1. Tl3AsSe4 [I-43m]: PET-OMat-S (machine-learned potential) unit cell volume (Z = 2) 519.1 Å³